{"formula": "MnBaSbF", "sg": "No. 129", "xc": "r2SCAN with spin–orbit coupling", "magnetocrystalline anisotropy coefficient [MJ/m³]": 0.63, "magnetocrystalline energy [meV per magnetic atom]": 0.38}
{"formula": "PtFe2", "sg": "No. 62", "xc": "r2SCAN with spin–orbit coupling", "magnetocrystalline anisotropy coefficient [MJ/m³]": 1.53, "magnetocrystalline energy [meV per magnetic atom]": 0.19, "μ₀H_a [T]": 2.1, "κ (magnetic hardness)": 0.75, "upper bound on (BH)_max [kJ/m³]": 675, "spin-only magnetisation [T]": 1.84}
{"formula": "MnBiKCl6", "sg": "No. 163", "xc": "r2SCAN with spin–orbit coupling", "magnetocrystalline anisotropy coefficient [MJ/m³]": 0.040, "magnetocrystalline energy [meV per magnetic atom]": 0.066, "μ₀H_a [T]": 0.46, "κ (magnetic hardness)": 1.02, "upper bound on (BH)_max [kJ/m³]": 10, "spin-only magnetisation [T]": 0.22}
{"formula": "Mn2SnF6", "sg": "C2/m", "xc": "r2SCAN with spin–orbit coupling", "magnetocrystalline anisotropy coefficient [MJ/m³]": 0.057, "magnetocrystalline energy [meV per magnetic atom]": 0.025}